We ran HSEsol on GeTe in F-43m and found that its net magnetic moment μ is 0.00 μ_B/atom.
We ran r2SCAN+rVV10 on CaBi₂TeSe₃ in R3m and found that its net magnetic moment μ is 0.00 μ_B/atom.
When BaSr₂CaPt in P4/mmm is calculated with r²SCAN, the net magnetic moment μ is 0.06 μ_B/atom.
We ran GGA-PBEsol on CrCo₂NiN in P4/mmm and found that its net magnetic moment μ is 0.83 μ_B/atom.
We ran r2SCAN+U on K3AgNi2Cl9 in P-3m1 and found that its net magnetic moment μ is 0.00 μ_B/atom.
When Mn2SnGe in P21/m is calculated with r²SCAN (remark: the magnetic order is undecided), the net magnetic moment μ is 1.58 μ_B/atom.
When La4S3 in R-3m is calculated with r2SCAN+rVV10, the net magnetic moment μ is 0.00 μ_B/atom.
When LaZr₉O₂₀ in P1 is calculated with r²SCAN (remark: the magnetic order is undecided), the net magnetic moment μ is 0.03 μ_B/atom.
When Pd₆O₃BrCl₅ in I4̄m2 is calculated with r²SCAN, the net magnetic moment μ is 0.00 μ_B/atom.
When CsCl-type CaTl in Pm-3m is calculated with r2SCAN+rVV10, the net magnetic moment μ is 0.00 μ_B/atom.
When La₂CoAuN in P4/mmm is calculated with r²SCAN, the net magnetic moment μ is 0.00 μ_B/atom.
When CdZn₂Se₂Br₂ in P4̄m2 is calculated with r²SCAN, the net magnetic moment μ is 0.00 μ_B/atom.
We ran r²SCAN on TiVGeC in P63mc and found that its net magnetic moment μ is 0.12 μ_B/atom.
We ran r²SCAN on Ta4Mn5Al in P4/mmm and found that its net magnetic moment μ is 0.57 μ_B/atom.
We ran HSE on ZnAl₁₀O₁₆ in R3m and found that its net magnetic moment μ is 0.00 μ_B/atom.
When V2PtN in P63/mmc is calculated with r²SCAN, the net magnetic moment μ is 0.00 μ_B/atom.
When Gd₂Mn₂O₅S₂ in I4/mmm is calculated with r²SCAN, the net magnetic moment μ is 0.00 μ_B/atom.
We ran r2SCAN+U on NpTaO₅ in C2/c and found that its net magnetic moment μ is 0.00 μ_B/atom.
When CoSnCl₅F in P1 (at 0.5 GPa) is calculated with GGA-PBEsol, the net magnetic moment μ is 0.38 μ_B/atom.
When Hf2TiZn6 in P6/mmm is calculated with r²SCAN, the net magnetic moment μ is 0.00 μ_B/atom.
When BaMnSi in P4/nmm is calculated with HSEsol, the net magnetic moment μ is 1.41 μ_B/atom.
When ZnV4N3 in P-6m2 is calculated with r²SCAN, the net magnetic moment μ is 0.00 μ_B/atom.
When iron monosilicide in P2₁/c (uniaxial [100] strain of +1.6%) is calculated with r2SCAN+rVV10, the net magnetic moment μ is 0.48 μ_B/atom. As measured, unstrained FeSi (phase not stated) has a saturation moment per atom of 0.1 μB (5 K, disordered alloy, per Fe atom, magnetisation measurements).
We ran r²SCAN on FeB-type zirconium monogermanide and found that its net magnetic moment μ is 0.00 μ_B/atom.